DFT results

Crystal, Symmetry, Method, Result
trigonal ordered Cd₀.₅Hg₀.₅S, P3m1, DFT (PBEsol), volume of the conventional unit cell (4 atoms) 100.5 Å³; volume per atom 25.13 Å³
rhombohedral Al₄NAsSb₂, R3m, hybrid DFT (HSE06), cell volume V (hexagonal axes) 541.4 Å³; number of formula units Z 3
ordered Hf₀.₅Zr₀.₅O₂, R-3m, DFT (PBE), unit cell volume (hexagonal axes) 198.4 Å³; number of atoms in the cell 18
monoclinic sodium gallium arsenide NaGaAs, C2/m, DFT-LDA, cell volume V (Z = 4) 250.9 Å³
1T-Lu₂CCl₂, -, HSE06+D3(BJ), conventional cell volume (5 atoms) 98.61 Å³
rhombohedral barium lead tungsten oxide BaPb₂WO₆, R-3, HSEsol, volume of the conventional unit cell (hexagonal axes) 475.5 Å³; number of atoms in the cell 30
rhombohedral AlBeBON₂, R3m, DFT (r2SCAN), "cell volume V (hexagonal axes, 18 atoms) 127.4 Å³"
orthorhombic Be₃Ba₄SiO₆N₂, Pmna, r2SCAN+rVV10, conventional cell volume (Z = 4) 858.9 Å³
CdAg3, P63/mmc, DFT (r2SCAN), cell volume 143.8 Å³; number of formula units Z 2
rhombohedral Al₂AsTe, R-3m, DFT (r2SCAN), "volume of the unit cell (hexagonal axes, Z = 6) 670.1 Å³"
Bi6CoO12, P-1, DFT (r2SCAN), volume of the unit cell (Z = 2) 565.8 Å³; volume per atom 14.89 Å³
rhombohedral magnesium copper oxide MgCuO₂, R3m, DFT (PBEsol), unit-cell volume (hexagonal axes) 138.1 Å³; number of formula units Z 3